First-principles data

DFT (r2SCAN) run on LuPb2 (I4/mmm, tetragonal) finished: main component Vzz of the EFG tensor at Lu = 9.29 ×10²¹ V/m², Lu-site field-gradient asymmetry parameter = 0.00, Lu quadrupolar coupling magnitude = 784 MHz, frequency of the uppermost Lu NQR line = 168 MHz, main component Vzz of the EFG tensor at Pb = 1.74 ×10²¹ V/m², Pb-site field-gradient asymmetry parameter = 0.00